| Crystal | Symmetry | Functional | Result |
|---|---|---|---|
| Tl2PdCl3Br | Amm2 | vdW-DF3-opt2 | cell volume V 428.9 Å³; number of atoms in the cell 14 |
| monoclinic indium aluminum oxide InAlO$_3$ | No. 14 | r2SCAN+rVV10 | cell volume V (20 atoms) 209.6 Å³; volume per atom 10.48 Å³ |
| tetragonal Tl$_2$FeGeTe$_4$ | No. 121 | DFT-PBEsol | cell volume V (16 atoms) 463.6 Å³ |
| orthorhombic Al$_4$CO$_4$ | No. 36 | DFT-r2SCAN | cell volume V (36 atoms) 445.7 Å³ |
| B2 RuAl | No. 221 | PET-OMAD-S (machine-learned potential) | cell volume V (Z = 1) 26.31 Å³; volume per atom 13.15 Å³ |
| HfOBr2 | Imm2 | r2SCAN+rVV10 | cell volume V (Z = 2) 194.9 Å³; volume per atom 24.36 Å³ |
| NaPbTlBr6 | P312 | DFT-r2SCAN | cell volume V (Z = 1) 308.2 Å³ |
| AuVC2O6 | R-3 | DFT (LDA) | cell volume V (hexagonal axes, Z = 3) 306.6 Å³ |
| rhombohedral In$_8$P$_7$As | No. 160 | DFT-PBEsol | cell volume V (hexagonal axes) 1235 Å³; number of formula units Z 3 |
| β-Bi$_2$Pd | - | r2SCAN-L | cell volume V 153.0 Å³; number of atoms in the cell 6 |
| hexagonal NF$_3$ | No. 173 | r2SCAN+rVV10 | cell volume V (8 atoms) 108.4 Å³; volume per atom 13.55 Å³ |
| cubic scandium cadmium carbide Sc$_3$CdC | No. 221 | DFT-PBEsol | cell volume V (Z = 1) 92.08 Å³; volume per atom 18.42 Å³ |
| Ca2AlPN4 | P21/m | DFT-HSE06 | cell volume V (16 atoms) 183.7 Å³ |
| Ga4AlNSb4 | R3m | HISS | cell volume V (hexagonal axes, Z = 3) 751.0 Å³ |
| orthorhombic TiNbGa$_2$ intermetallic | No. 47 | SCAN | cell volume V 63.19 Å³; number of atoms in the cell 4; volume per atom 15.80 Å³ |
| MgZn3O2S2 | Pmm2 | SevenNet-0 (machine-learned potential) | cell volume V (8 atoms) 111.7 Å³ |
| orthorhombic indium aluminum antimonide In$_2$AlSb$_3$ | No. 20 | PET-OMat-S (machine-learned potential) | cell volume V (24 atoms) 821.9 Å³ |
| trigonal Ti$_5$Cu$_7$ intermetallic | No. 164 | SevenNet-l3i5 (machine-learned potential) | cell volume V 167.8 Å³; number of atoms in the cell 12 |
| tetragonal Ba$_4$H$_4$At$_3$I | No. 107 | PET-MAD-S 1.6 (machine-learned potential) | cell volume V (Z = 2) 747.9 Å³ |
| rhombohedral Al$_4$AsSb$_3$ | No. 160 | DFT-r2SCAN | cell volume V (hexagonal axes) 666.6 Å³; number of atoms in the cell 24 |
| C12H20Cl8N2Ni3O2 | P-1 | r2SCAN+rVV10 | cell volume V (Z = 1) 547.1 Å³ |
| orthorhombic BaSrTh$_2$Sc$_4$Pt$_2$Ge$_2$N$_2$ | No. 51 | DFT-r2SCAN | cell volume V (28 atoms) 624.4 Å³ |
| gamma-CaP$_2$O$_6$ | - | DFT-r2SCAN | cell volume V (72 atoms) 943.9 Å³ |
| UW7Sb16O48 | P1 | r2SCANh | cell volume V 1035 Å³; number of atoms in the cell 72 |
| Mo3CrSi8 | P4/mmm | DFT-r2SCAN | cell volume V (Z = 1) 155.8 Å³ |
| orthorhombic Nb$_5$Ag intermetallic | No. 65 | DFT-PBEsol | cell volume V (Z = 2) 208.4 Å³ |
| trigonal magnesium cadmium sulfide MgCd$_5$S$_6$ | No. 156 | DFT-r2SCAN | cell volume V 299.4 Å³; number of formula units Z 1 |
| tetragonal FeCo$_5$Pt$_2$ intermetallic | No. 123 | DFT-r2SCAN | cell volume V 98.32 Å³; number of atoms in the cell 8 |
| rhombohedral aluminum hydride AlH$_3$ | No. 167 | DFT-PBEsol | cell volume V (hexagonal axes, 24 atoms) 189.0 Å³ |
| W3MoS12 | P4 | DFT-PBEsol | cell volume V 383.9 Å³; number of atoms in the cell 16 |
| ZrFe2Si2 | I4/mmm | DFT-r2SCAN | cell volume V 142.7 Å³; number of atoms in the cell 10 |
| orthorhombic TiV$_2$Mn intermetallic | No. 71 | MACE-MPA-0 (machine-learned potential) | cell volume V (Z = 2) 107.4 Å³ |